[r2SCAN+rVV10] Al11NO15(101) in P1, No. 1: surface formation energy = 2.22 J m-2
[r2SCAN+rVV10] AlBa2Te5Y in Cmc21, No. 36: hole effective mass along the b axis = 0.32 m₀, a-axis hole effective mass = 1.4 m₀, c-axis hole effective mass = 1.5 m₀
[HSE06] Ba2SSeTe2 in P1, No. 1, (001) biaxial strain, ε = -1.2%: lowest optical-branch frequency at the BZ center (negative for an imaginary mode) = 32.93 1/cm
[r2SCAN+rVV10] AlNPr3 in Pm-3m, No. 221: minimum praseodymium–nitrogen bond distance d_min = 2.51 angstrom, minimum praseodymium–aluminum bond distance d_min = 3.56 angstrom
[r²SCAN] In2O5Ru in Cc, No. 9: mean atomic volume = 12.2 Å³ per atom
[HSE06] AgIr6Ni in P4/mmm, No. 123: calculated energy band gap = 0.00 eV
[r2SCAN+rVV10] HfVTe4 in C2/m: mean atomic volume = 28.4 Å³ per atom
[r²SCAN] Cr2S4Zr in C2/m, No. 12, for T = 600 K (remark: metallic, and in good metals electrons carry most of the heat; the lattice part leaves out scattering by electrons, so may be too high): κL along a = 2.1 W/(m·K), κ_lat (b axis) = 2.5 W/(m·K), κph ∥ c = 1.9 W/(m·K)
[r2SCAN+rVV10] Ga2SeS in P-3m1: electron occupation of the 4s subshell per gallium atom = 1.1, occupied Ga 4s band centre relative to the VBM = -6.89 eV, electron occupation of the 4p subshell per gallium atom = 1.8, electron occupation of the 4p subshell per selenium atom = 4.4, occupied Se 4p band centre relative to the VBM = -3.12 eV, electron occupation of the 3p subshell per sulfur atom = 4.5
[HSE06] B4 zinc oxide, Li_Zn–Vac_Zn center: total magnetic moment in charge state -1 = 2 μ_B, total magnetic moment in charge state -2 = 1 μ_B, total magnetic moment in charge state -3 = 0 μ_B
[r2SCAN+rVV10] Ti(0001)/hexagonal NbN(10-10), lattice match 2: work of separation = 4.86 J m-2, smallest cross-interface atomic separation = 1.89 angstrom, work function of Ti minus that of NbN = -0.932 eV
[r²SCAN] As2HgSn in I-42d, No. 122: Λ50 at 300 K (phonon BTE, r2SCAN) = 15.3 nm, four-phonon (4ph) share of scattering among the phonons responsible for heat transport at 300 K from the Peierls–Boltzmann equation in r2SCAN = 35.5 %
[r²SCAN] HfMn2P2 in I4/mmm: N(E) within ~0.4 eV of EF = 0.674 states/eV per atom
[r2SCAN+SOC] Ca2Ga4IrPd3 in P-4m2, No. 115, neutral Ir_Pd center (4-fold site), 30 atoms per supercell: N(E) within ~0.4 eV of EF = 0.389 states/eV per atom
[HSE06 + spin-orbit coupling] Ag2CaS2 in P-3m1, No. 164, n-type carriers: Seebeck coefficient (1e+18 cm⁻³ doping, 300 K) = -299 uV/K, Seebeck coefficient (1e+19 cm⁻³ doping, 300 K) = -126 uV/K, Seebeck coefficient (1e+20 cm⁻³ doping, 300 K) = -34 uV/K
[r2SCAN + spin-orbit coupling] Hf2S3Se3 in Pm, No. 6, valence-band holes (remark: The undoped crystal's own electrons and holes change the coefficient by 10 μV/K or more up to 10¹⁸ per cm³ at 600 K and up to 10¹⁹ at 900 K, and the second set's often at heavier doping and lower temperature too. Those values hang on the gap, and on giving electrons and holes the same relaxation time. r2SCAN usually makes a gap too narrow. HSE06 gives these bands a gap of 1.21 eV): maximum power factor per unit relaxation time (PF/τ) at 300 K = 7.3 ×10¹⁰ W/(m K² s), maximum power factor per unit relaxation time (PF/τ) at 600 K = 14 ×10¹⁰ W/(m K² s), maximum power factor per unit relaxation time (PF/τ) at 900 K = 21 ×10¹⁰ W/(m K² s)